Calculated properties

cubic BaZrO3 in Pm-3m
functional: PET-MAD-S 1.6 (machine-learned potential)
unit cell volume (Z = 1): 74.21 Å³
volume per atom: 14.84 Å³

Y5Si3 in P63/mcm
functional: r2SCAN
unit-cell volume: 396.2 Å³
number of atoms in the cell: 16
volume per atom: 24.76 Å³

HfSnO4 in P2/c
functional: PBE
unit cell volume: 151.4 Å³
number of formula units Z: 2

AgPt3Au2 in C2
functional: r2SCAN
cell volume: 195.2 Å³
number of formula units Z: 2

LiBe4P3 in R-3m
functional: r2SCAN
conventional cell volume (hexagonal axes): 320.2 Å³
number of atoms in the cell: 24

ScClI2 in C2/m
functional: rev-vdW-DF2
unit-cell volume: 569.5 Å³
number of formula units Z: 4

GaAlSb2 in P-4m2
functional: r2SCAN+rVV10
cell volume V: 115.3 Å³
number of formula units Z: 1

half-Heusler TiNiSn in F-43m
functional: MACE-MPA-0+D3(BJ) (machine-learned potential)
conventional cell volume (Z = 4): 203.4 Å³

Nb6InBi in Pm-3
functional: PBEsol
cell volume V (8 atoms): 148.0 Å³
volume per atom: 18.49 Å³

Sr4Ni3As in Pmm2
functional: r2SCAN
cell volume (8 atoms): 211.1 Å³

Ta3Pd2 in I4/mmm
functional: r2SCAN
volume of the unit cell: 167.6 Å³
number of atoms in the cell: 10

matlockite-type SrFCl
functional: PET-MAD-S 1.6 (machine-learned potential)
cell volume (6 atoms): 119.2 Å³
volume per atom: 19.86 Å³

Rb2SnBrCl5 in I4mm
functional: r2SCAN
unit cell volume (Z = 2): 545.2 Å³

BaPtO3 in Cmcm
functional: HSE06
unit-cell volume (Z = 4): 271.0 Å³
volume per atom: 13.55 Å³

SrBi2Nb2O9 in Cmc21
functional: optB86b-vdW
unit cell volume: 771.1 Å³
number of formula units Z: 4

RbAuSe in Cmcm
functional: PBEsol
conventional cell volume (12 atoms): 383.8 Å³